Simulation summary

orthorhombic-I ZrO2 (#61); r²SCAN; differential Raman cross-section per unit volume of the most intense peak above 50 cm⁻¹: 105.0 10⁻⁹ per cm and steradian; total Raman scattering efficiency above 50 cm⁻¹ (excluding LO modes): 894.2 10⁻⁹ per cm and steradian; area of the most intense Raman band as a percentage of the total spectral area: 12 %; highest Γ-point phonon frequency without LO–TO splitting: 793 1/cm [observed: ZrO2 (monoclinic, P21/c): highest zone-centre phonon 757 cm⁻¹ (highest Raman-active mode, Raman spectroscopy)]